Calculated properties

Formula & Space group & Theory & Remark & E$_{form}$ [eV atom⁻¹] \\
\hline
Ni6IrPd & P4/mmm & r2SCAN meta-GGA & - & 0.02 \\
In$_{2}$CaSr$_{2}$As$_{4}$ & C2/m & DFT (PBEsol) & - & -0.80 \\
SnBe$_{2}$SiP$_{4}$ & I-4 & PET-OMAD-S (machine-learned potential) & - & -0.30 \\
MnOBr & Pmmn & r2SCAN meta-GGA & doubtful: it includes the strain energy of another functional's geometry & -1.62 \\